Formula  Symmetry  Method  Remark  Magnetic moment [μB per formula unit]
ZrCrMnOs  I-4m2  r2SCAN meta-GGA  another spin order may be lower  2.68
La3Os4Fe4B6  Fmm2  DFT (PBEsol)  another spin order may be lower  2.80